First-principles data

We ran DFT-HSE06 on SnHgAg$_2$Te$_2$Se$_2$ (C2) (carriers: holes) and found that its hole mass m$_h$ along the lowest-mass direction with the HSE06 hybrid functional is 0.27 m_0, its maximum effective mass of holes over all directions with the HSE06 hybrid functional is 0.76 m_0, its assured HSE06 hole DOS effective mass is 0.39 m_0, its hole Fermi surface complexity factor (HSE06) is 0.9, its assured p-type complexity factor at the HSE06 level is 0.9 and its HSE06 minimum direct VB1–VB2 splitting near the VBM is 0.07 eV.